Calculated properties

r2SCAN meta-GGA predicts that Hf₄AuC₂ (Cmcm) has a hafnium 5d occupation number per atom of 2.9, a mean energy of the filled hafnium 5d states measured from the Fermi level of -2.71 eV, a gold 5d occupation number per atom of 9.4, a mean energy of the filled gold 5d states measured from the Fermi level of -5.70 eV, a carbon 2p occupation number per atom of 3.4 and a mean energy of the filled carbon 2p states measured from the Fermi level of -3.20 eV. r2SCAN meta-GGA predicts that Co₆Zn₂CN (P4/mmm) has a nitrogen 2p occupation number per atom of 4.3 and a mean energy of the filled nitrogen 2p states measured from the Fermi level of -7.04 eV. r2SCAN meta-GGA gives Y₂Hf₄In₃N₃ (C2/c) an yttrium 4d occupation number per atom of 1.9, a mean energy of the filled yttrium 4d states measured from the Fermi level of -2.67 eV, a hafnium 5d occupation number per atom of 2.7, a mean energy of the filled hafnium 5d states measured from the Fermi level of -3.01 eV, an indium 5s occupation number per atom of 1.1 and a mean energy of the filled indium 5s states measured from the Fermi level of -6.20 eV. r2SCAN+rVV10 predicts that Tl₂CuMgCl₅ (Cmc2₁) has a thallium 6s occupation number per atom of 1.9, a centroid of the occupied Tl 6s PDOS (E_VBM = 0) of -4.74 eV, a thallium 6p occupation number per atom of 0.8, a copper 3d occupation number per atom of 9.8, a centroid of the occupied Cu 3d PDOS (E_VBM = 0) of -0.83 eV and a chlorine 3p occupation number per atom of 5.6. r2SCAN meta-GGA predicts that NdSm₄N₅ (I4) has a neodymium 5d occupation number per atom of 1.5, a centroid of the occupied Nd 5d PDOS (E_VBM = 0) of -1.82 eV, a samarium 5d occupation number per atom of 1.5, a centroid of the occupied Sm 5d PDOS (E_VBM = 0) of -1.79 eV, a nitrogen 2p occupation number per atom of 4.1 and a centroid of the occupied N 2p PDOS (E_VBM = 0) of -1.59 eV. r2SCAN meta-GGA predicts that TaNb14In (P4/mmm) has an indium 5p occupation number per atom of 2.4 and a mean energy of the filled indium 5p states measured from the Fermi level of -2.71 eV. r2SCAN meta-GGA gives Zr2VAu (P4/mmm) a zirconium 4d occupation number per atom of 3.2, a mean energy of the filled zirconium 4d states measured from the Fermi level of -1.93 eV, a vanadium 3d occupation number per atom of 3.8, a mean energy of the filled vanadium 3d states measured from the Fermi level of -1.57 eV, a gold 5d occupation number per atom of 9.5 and a mean energy of the filled gold 5d states measured from the Fermi level of -5.41 eV. r2SCAN+rVV10 gives SrLaSe2F (P4/nmm) a lanthanum 5d occupation number per atom of 1.6, a centroid of the occupied La 5d PDOS (E_VBM = 0) of -2.20 eV, a lanthanum 4f occupation number per atom of 0.2, a centroid of the occupied La 4f PDOS (E_VBM = 0) of -1.30 eV, a selenium 4p occupation number per atom of 4.8 and a centroid of the occupied Se 4p PDOS (E_VBM = 0) of -1.53 eV. r2SCAN+rVV10 gives Cs₂CuI₃ (C2/c) a cesium 5p occupation number per atom of 6.0, a centroid of the occupied Cs 5p PDOS (E_VBM = 0) of -8.32 eV, a copper 3d occupation number per atom of 9.9, a centroid of the occupied Cu 3d PDOS (E_VBM = 0) of -0.97 eV, an iodine 5p occupation number per atom of 5.6 and a centroid of the occupied I 5p PDOS (E_VBM = 0) of -2.21 eV. r2SCAN+rVV10 gives Cs4HI2Br (P2/m) a bromine 4p occupation number per atom of 5.8 and a centroid of the occupied Br 4p PDOS (E_VBM = 0) of -2.30 eV. r2SCAN meta-GGA predicts that Zn₇Ga₁₂Al (R3̄) has an aluminum 3p occupation number per atom of 2.5 and a mean energy of the filled aluminum 3p states measured from the Fermi level of -5.12 eV. r2SCAN meta-GGA gives Ca₃Y₂Sb₃O₁₄ (C2/m) an yttrium 4d occupation number per atom of 1.1, a mean energy of the filled yttrium 4d states measured from the Fermi level of -2.08 eV, an antimony 5s occupation number per atom of 0.7, a mean energy of the filled antimony 5s states measured from the Fermi level of -7.80 eV, an antimony 5p occupation number per atom of 1.1 and a mean energy of the filled antimony 5p states measured from the Fermi level of -4.43 eV.